Simulation summary

Calculations on Eu3Ga (space group Fm-3m) with SevenNet-l3i5 (machine-learned potential) yield a volume of the conventional unit cell of 493.3 Å³ and a number of atoms in the cell of 16.
Calculations on Cl₁₂CuFr₄Sb₂ (space group C2/m) with r2SCAN+rVV10 yield a volume of the conventional unit cell of 1156 Å³ and a number of formula units Z of 2.